DFT results

* KCrVO5 [Pmn2_1]: PBE+U (remark: another spin order may be lower) magnetic moment per formula unit 2.0 μB
* N-phase sodium niobium oxide: HSEsol net magnetisation 0.00 μB per formula unit
* CaGaC3 [P6/mmm]: r²SCAN net magnetisation 0.00 μB per formula unit
* Ni2GaO4 [Fd-3m]: r²SCAN+U net magnetic moment 3.00 μB/formula unit
* ScHfFe4 [F-43m]: r²SCAN magnetic moment 7.04 μB/formula unit
* MgPdSe [F-43m]: r²SCAN+rVV10 magnetic moment per formula unit 0.00 μB
* Pd6Tl2H [Fm-3m]: r²SCAN magnetic moment 0.00 μB per formula unit
* Mn4Co4Ni4GeSi3 [P4mm]: r²SCAN magnetic moment per formula unit 20.61 μB
* Ti7NbN8SBr7 [P4mm]: r²SCAN total spin moment 0.00 μB/formula unit
* Cs2NaFeAs2 [Ibam]: r²SCAN total spin moment per formula unit 0.00 μB
* LiSrP [P6_3/mmc]: r²SCAN+rVV10 total magnetic moment 0.00 μB per formula unit
* Fe2SeTe [Pmmn]: GGA-PBEsol (remark: another spin order may be lower) magnetic moment 3.18 μB/formula unit
* W2CoB2 [Immm]: GGA-PBE magnetic moment per formula unit 0.00 μB
* MgNiSiO4 [Imma]: HSE total magnetic moment per formula unit 0.00 μB
* Y3InN4 [P2/m]: r²SCAN net moment per formula unit 0.00 μB
* CsW3Se9 [P1]: r²SCAN+rVV10 net magnetic moment 0.00 μB/formula unit
* CuPtTe4 [P2/m]: r²SCAN magnetic moment 0.00 μB/formula unit
* BaLaTi2O5N [P1]: r²SCAN magnetic moment per formula unit 0.00 μB
* Gd2Pt5Si2 [P4/mmm]: HSE (remark: another spin order may be lower) magnetic moment 14.18 μB/formula unit
* indium(II) oxide (InO) [R-3m]: GGA-PBEsol net magnetisation 0.00 μB per formula unit
* scandium oxysulphide (Sc2O2S) [P6_3/mmc]: HSE magnetic moment 0.00 μB/formula unit
* NbMoTe [P4/nmm]: r²SCAN+rVV10 net magnetic moment 0.00 μB/formula unit
* As2TeSe2 [Cm]: HSE06+D3 net moment 0.00 μB/formula unit
* Pb2NiUS5 [Cmc2_1]: r²SCAN total magnetic moment per formula unit 0.00 μB
* HfTaFe4 [P-3m1]: r²SCAN net moment per formula unit 7.9 μB
* LiBa7W8O32 [I-4]: r²SCAN (remark: the magnetic order is undecided) total magnetic moment per formula unit 1.00 μB
* ZrNCl [R-3m]: r²SCAN+D3 total spin moment 0.00 μB/formula unit
* NbWCo2 [P4/nmm]: r²SCAN magnetic moment 0.2 μB/formula unit
* Ag2VF6 [P-3m1]: r²SCAN (remark: another spin order may be lower) total magnetic moment 1.00 μB per formula unit
* SrPd3Ga2 [P6/mmm]: GGA-PBEsol total magnetic moment per formula unit 0.00 μB
* Nb2Pt3Co3 [P-4m2]: r²SCAN (remark: another spin order may be lower) total spin moment 1.35 μB/formula unit
* ScMnCoSi2 [I-4m2]: r²SCAN magnetic moment 3.58 μB per formula unit